Calculated properties

formula, space group, system, functional, "phonon-limited electrical resistivity at 300 K (r2SCAN, including any spin-orbit correction) [μΩ·cm]", conduction-electron mean free path at 300 K calculated with r2SCAN plus any correction for spin-orbit interaction [nm]
ScZr3N4, Cmmm, spin-orbit: if heavy, "phonons alone in r2SCAN, at 300 K", 16.59, 5.7
Ni2Ge, Pnma, spin-orbit: if heavy, "phonons alone in r2SCAN, at 300 K", 22.05, 6.4